Computed values

* WRu2O6 (P321): DFT-r2SCAN E_f -1.59 eV per atom
* Cu3Co4Ni5 (Pmm2), at 20 GPa: DFT-PBEsol V/N 9.8 Å³ per atom
* GdNaS2 (R-3m): DFT-r2SCAN energy above the convex hull 0.0 meV/atom, E_coh 4.85 eV per atom, mass density 4.38 g cm⁻³
* AlGaPt6Ba2 (R-3m): DFT-r2SCAN V/N 21.9 Å³ per atom
* Rh4Sc3Si4 (Immm): DFT-r2SCAN absorptive part of the interband relative permittivity at 3 eV 15, absorptive part of the interband relative permittivity at 5 eV 8.1
* Cr2AlS4 (Fd-3m): DFT-r2SCAN aluminum 3p density of states at the Fermi energy per eV per aluminum atom 0.15, chromium 3d density of states at the Fermi energy per eV per chromium atom 0.86, sulfur 3p density of states at the Fermi energy per eV per sulfur atom 0.15
* C3H10Br3HgN (P21/c): r²SCAN+rVV10 shifted to the HSE06 gap direct absorption onset at α = 1 μm⁻¹ 3.80 eV, calculated blueshift of the absorption onset from the bandgap 0.02 eV, direct absorption onset at α = 10 μm⁻¹ 4.01 eV, direct absorption coefficient at 589 nm 0.00 per μm, limiting efficiency of a 0.5-micrometre-thick solar cell based on the direct absorption spectrum 0.3 %
* Al7ZnSr2 (P-4m2): DFT-r2SCAN strontium 4d density of states at the Fermi energy per eV per strontium atom 0.19, zinc 3d density of states at the Fermi energy per eV per zinc atom 0.009, aluminum 3p density of states at the Fermi energy per eV per aluminum atom 0.18
* MgB2C6 (P-31m): DFT-r2SCAN E_f -0.02 eV per atom
* AgCd2InSe4 (I-42m), holes: HSE06 + spin-orbit coupling (PF/τ)_max (300 K, abs(S) ≥ 100 μV/K) 6.6 ×10¹⁰ W/(m K² s), (PF/τ)_max (600 K, abs(S) ≥ 100 μV/K) 24 ×10¹⁰ W/(m K² s)
* AlGaCuO4 (P4122): DFT-HSE06 clamped-ion dielectric permittivity ε(∞) 3.74, optical index n 1.93, birefringence Δn 0.090, electronic zero-frequency reflectivity R(0) 0.101, electronic contribution to the polarizability 7.78 Å³ per formula unit
* YScIr2 (P4/mmm): DFT-r2SCAN Fermi-level density of states 0.29 per eV per atom
* PdV2Ta6 (Immm): DFT-PBEsol V/N 16.3 Å³ per atom
* InAu5Sr (I-4m2): DFT-r2SCAN mean ε2 over 800–2500 nm (interband only, no Drude term) 42
* Sc2KF7 (Cmmm), H at an interstitial site (H(i)): DFT-HSE06 (+1/-1) CTL above the VBM 6.08 eV, (+1/-1) CTL below the CBM 2.26 eV
* TaN/GaN(0001) metal-semiconductor junction: r²SCAN with HSE06 band edges (remark: this method failed its lab check) n-type Schottky barrier height 0.62 eV, p-type Schottky barrier height 2.54 eV; vs experiment: TaN on GaN: Schottky barrier for electrons = 0.68 eV
* Re3Ti5Sr6Ba2O24 (R-3): r²SCAN+U E_f -3.06 eV per atom
* Ga8Mg3Sr3 (Immm): DFT-r2SCAN Ga 4s electron count per atom (filled states) 1.2, E_F-referenced center of mass of the occupied Ga 4s partial DOS -6.38 eV, Ga 4p electron count per atom (filled states) 2.6, E_F-referenced center of mass of the occupied Ga 4p partial DOS -2.75 eV
* chalcopyrite CdGeP2: HSE06 + spin-orbit coupling intrinsic Seebeck coefficient at 900 K -474 μV/K
* Er(0001) on a ScN(100) substrate: r²SCAN+rVV10 shortest nearest-neighbor distance across the interface 2.30 Å, interface dipole 0.18 eV
* glassy Mg14.29Al28.57O57.14, O interstitial (O(i)): DFT-HSE06 (remark: this method failed its lab check; a learned potential made the glass) σ[ε(+1/0)] over sites, level referenced to the VBM 0.42 eV, σ[ε(0/-1)] over sites, level referenced to the VBM 0.56 eV, σ[ε(-1/-2)] over sites, level referenced to the VBM 0.31 eV, σ[ε(0/-2)] over sites, level referenced to the VBM 0.40 eV
* CoC34O4 (R-3m): r²SCAN+rVV10 electron effective mass 3.40 m_0
* WVNb (P3m1): DFT-r2SCAN basal-plane ρλ 5.898 10⁻¹⁶ Ω m², out-of-plane (c-axis) ρλ product 5.930 10⁻¹⁶ Ω m²
* PbAl2Se4O12 (P1): DFT-r2SCAN average Bader charge of Pb 1.54 e, average Bader charge of Al 2.61 e, average Bader charge of Se 2.10 e, average Bader charge of O -1.26 e
* PdKCsH2 (I4mm): DFT-r2SCAN nearest-neighbour Pd–H distance 1.67 Å, nearest-neighbour Cs–H distance 3.02 Å, nearest-neighbour K–H distance 3.04 Å
* ZrHfSi2O8 (I-4m2): DFT-r2SCAN largest squared electromechanical coupling factor for thickness-shear vibration 0.0 %, maximum e_31,f of a clamped film 0.03 C/m2, (e_31,f²/ε)_max 0.01 GPa
* BiNbO4 (P-1), (010) surface, ending in 2 O over Bi: DFT-r2SCAN perpendicular relaxation of the outermost oxygen atoms away from the slab's central plane -0.07 Å
* Bi3LaS6 (P21/m): r²SCAN+rVV10 shifted to the HSE06 gap long-wavelength index of refraction 3.09, clamped-ion dielectric permittivity ε(∞) 9.53, optical constant n at 589 nm 3.54, Δn (long-wavelength limit) 0.063, Δn at 589 nm 0.112, direct absorption onset at α = 1 μm⁻¹ 2.20 eV
* Hf2Se3S3 (Pm): r²SCAN + spin-orbit coupling (remark: The undoped crystal's own electrons and holes change the coefficient by 10 μV/K or more up to 10¹⁸ per cm³ at 600 K and up to 10¹⁹ at 900 K, and the second set's often at heavier doping and lower temperature too. Those values hang on the gap, and on giving electrons and holes the same relaxation time. r2SCAN usually makes a gap too narrow. HSE06 gives these bands a gap of 1.21 eV) Seebeck coefficient at zero doping and 600 K with 1/τ(E) ∝ DOS(E) 276 μV/K, Seebeck coefficient at zero doping and 900 K with 1/τ(E) ∝ DOS(E) 161 μV/K
* InZn2Ba (R3m): DFT-r2SCAN Fermi-level density of states 0.67 per eV per atom
* Pd3RhZr8 (P4/mmm): DFT-r2SCAN (remark: metallic, and in good metals electrons carry most of the heat) electronic part of the thermal conductivity at 300 K derived from the electrical resistivity via the W–F law 22 W/m-K, bulk-to-shear modulus ratio 2.67, longitudinal sound velocity 4.97 km/s, transverse sound velocity 2.48 km/s, mean sound velocity v_m 2.78 km/s, Debye temperature T_D 306 K, amorphous limit of the lattice thermal conductivity 0.75 W/m-K
* SnCo2Y2 (Cmmm): DFT-r2SCAN avg. Bader vol. (Y) 16.1 Å^3, avg. Bader vol. (Co) 19.1 Å^3, avg. Bader vol. (Sn) 34.0 Å^3